Simulation summary

Task: estimate the r²SCAN result for TaRu16Si15 (space group Fm-3m, no. 225).
Answer: resistivity times mean free path 25.5 10⁻¹⁶ Ω m², resistivity times mean free path, along the best axis 25.5 10⁻¹⁶ Ω m², resistivity times mean free path, along the worst axis 25.5 10⁻¹⁶ Ω m² and spin polarisation of the current, negative for the minority spin 0.00 %